Compound & Space group & System & Method & Remark & Result \\
\hline
Tl$_3$Pb$_2$BiSe$_6$ & #12 & - & r²SCAN+rVV10 & - & C$_{abs}$/V of a small sphere in water (400–700 nm) 9.1 μm²/μm³; C$_{abs}$/V of a small sphere in water (700–1350 nm) 7.8 μm²/μm³ \\
SrScPO & #26 & sulfur incorporated on the oxygen sublattice, site fraction 1/8 & DFT (PBEsol) & - & substitution energy E$_{sub}$ 2.93 eV \\
ordered CuIn$_{0.75}$Al$_{0.25}$Se$_2$(001) surface & #1 & - & HSE06, as a correction to r²SCAN+rVV10 & - & surface ionization energy (HSE06) 5.71 eV; surface hybrid-functional (HSE06) electron affinity at the most stable facet 4.60 eV \\
Ni$_3$Ge$_2$ & #51 & - & DFT (r2SCAN) & - & real relative permittivity (n² − k²) at 633 nm -5.0; imaginary part of the dielectric constant at a wavelength of 633 nm 15 \\
AcAlO3 & Pm-3m & - & DFT (r2SCAN) & - & volume per atom 11.5 Å^3/atom \\
Pt$_4$NiAl$_2$Co$_3$ & #38 & - & AM05 & - & near-Fermi-level density of states (DOS, window half-width ≈ 0.4 eV) 1.059 states/eV per atom; spin polarization near E$_F$ -58.28 %; largest on-site spin moment 1.736 μ_B \\
RaCeAs2 & R-3m & - & r²SCAN+rVV10 shifted to the HSE06 gap & - & computed E$_{onset}$ − E$_g$ 0.22 eV; energy at which direct absorption first reaches 10 per micrometre 1.37 eV; optical absorption coefficient for vertical transitions at a wavelength of 589 nm 54 per μm; ideal solar cell efficiency for a 0.5 μm thick absorber with direct absorption only 25.1 % \\
Ba$_3$P$_2$O$_2$S$_6$ & #164 & - & r²SCAN+rVV10 shifted to the HSE06 gap & - & ordinary refractive index at 589 nm 2.18; c-axis refractive index at 589 nm 2.05 \\
ScTc$_2$Be$_9$ & #194 & - & DFT (r2SCAN) & - & unscreened free-electron (Drude) plasma energy 3.21 eV; ħω of the lowest plasmon 20.03 eV; total solar absorptance of an opaque surface 41 %; T$_{lum}$ (film thickness 10 nm) 17 %; width of the hyperbolic region 0.00 eV; mean interband ε″ (800–2500 nm) 38 \\
La$_2$Ti$_3$O$_9$ & #12 & conduction-band electrons & r²SCAN+SOC & - & thermopower at room temperature for a doping level of 1e+18 cm⁻³ -557 μV K⁻¹; thermopower at room temperature for a doping level of 1e+19 cm⁻³ -360 μV K⁻¹; thermopower at room temperature for a doping level of 1e+20 cm⁻³ -174 μV K⁻¹; thermopower at room temperature for a doping level of 1e+21 cm⁻³ -39 μV K⁻¹ \\
NbMoSe$_2$Te$_2$ & #187 & bismuth incorporated on the tellurium sublattice, site fraction 1/8 & DFT-LDA & doubtful: the cells may differ in a second way, such as a distortion that only some of them made, so their differences needn't come from the stated change & near-Fermi-level density of states (DOS, window half-width ≈ 0.4 eV) 0.606 states/eV per atom \\
Cs2MoS4 & Pnma & - & r²SCAN+rVV10 & - & band-gap shift per unit pressure -35.5 meV/GPa; computed ∂E$_g$/∂(ln V) 0.61 eV; computed dE_g^dir/d ln V 0.61 eV; hydrostatic bulk modulus 17.1 GPa \\
a-Mg-Al-Si-O (cation ratio Mg:Al:Si = 42:33:25) & - & - & a learned potential & - & mass density 2.754 g cm⁻³; number of atoms per unit volume 82.123 atoms/nm³; average coordination number of the cations 4.413 \\
Cu2InAlTe4 & I-4 & electrons & HSE06+SOC & - & max. power factor/τ (T = 300 K) 6.9 ×10¹⁰ W/(m K² s); max. power factor/τ (T = 600 K) 21 ×10¹⁰ W/(m K² s); max. power factor/τ (T = 900 K) 37 ×10¹⁰ W/(m K² s) \\
Ca2CrMoO6 & P21/c & - & r²SCAN+U & - & shear modulus μ 91.9 GPa; elastic modulus (E) 236 GPa; Poisson's ratio 0.28; ρ 4.76 g cm⁻³; hydrostatic bulk modulus 182 GPa; universal anisotropy index A^U 0.16 \\
MgZrAs$_2$ & #166 & - & DFT (r2SCAN) & - & first-neighbor distance r(Zr–As) 2.74 Å; first-neighbor distance r(Mg–As) 2.76 Å \\